Calculated properties

1. Sc4Ag3Ga [P4/mmm]: r²SCAN net magnetic moment 0.00 μB per atom